Computed values

Q: What does DFT (r2SCAN) give for orthorhombic BaNaP₄Rh₄ [Cmmm, No. 65]?
A: The conventional cell volume is 383.2 Å³ and the number of atoms in the cell is 20.

Q: What does hybrid DFT (HSE06) give for orthorhombic CuHg₇ [Fmmm, No. 69]?
A: The conventional cell volume (Z = 4) is 739.7 Å³.

Q: What does DFT (PBEsol) give for hexagonal Ag₂Al₃CuY₃ [P6̄2m, No. 189]?
A: The conventional cell volume is 179.7 Å³, the number of formula units Z is 1 and the volume per atom is 19.97 Å³.

Q: What does hybrid DFT (HSE06) give for Gd2S3-type Y2O3 [Pnma]?
A: The conventional cell volume (Z = 4) is 254.7 Å³.